Simulation summary

[r²SCAN] LiHgZn3InS6 (space group Pm): volume of the conventional unit cell (48 atoms) = 980.6 Å³
[r2SCAN+rVV10] lead sulfide (space group P2_1/c): volume of the conventional unit cell = 1065 Å³, number of formula units Z = 20
[r²SCAN] LuAgTe2 (space group P-3m1): volume of the conventional unit cell (Z = 1) = 112.2 Å³
[r²SCAN] Dy4 P3 (space group R-3m): volume of the conventional unit cell (hexagonal axes, Z = 3) = 522.5 Å³
[SevenNet-0 (machine-learned potential)] cubic V4GaS8: volume of the conventional unit cell (52 atoms) = 923.8 Å³
[r²SCAN] In1 Np2 Pd2 (space group P4/mbm) (remark: not the ground state): volume of the conventional unit cell = 230.2 Å³, number of formula units Z = 2
[GGA-PBEsol] Mg1 S3 Te1 Zn3 (space group P3m1): volume of the conventional unit cell = 177.1 Å³, number of formula units Z = 1
[rev-vdW-DF2] Bi2 S2 Te1 (space group R-3m): volume of the conventional unit cell (hexagonal axes) = 867.0 Å³, number of formula units Z = 6
[MACE-MPA-0 (machine-learned potential)] Ag8 S1 (space group F-43m): volume of the conventional unit cell = 757.9 Å³, number of atoms in the cell = 36, volume per atom = 21.05 Å³
[PBE+D3(BJ)] ordered Hf0.5Zr0.5TaTe4 (space group P2/m): volume of the conventional unit cell (12 atoms) = 320.6 Å³
[r²SCAN] BaNi2B2C (space group I4/mmm): volume of the conventional unit cell (Z = 2) = 151.4 Å³
[r²SCAN] Ba4 Ge2 Se3 Te5 (space group P1): volume of the conventional unit cell = 501.3 Å³, number of formula units Z = 1